Calculations on Hf₃Ba₈Sb₄O₂₄ [I4/mmm] with r2SCAN yield an electron density of states mass of 0.74 m_e, an effective density of conduction states at 300 K of 1.6e+19 per cm³, a distance to the next conduction band of 0.26 eV, a hole mass of 3.0 m_e, a hole density of states mass of 4.5 m_e and an effective density of valence states at 300 K of 2.4e+20 per cm³.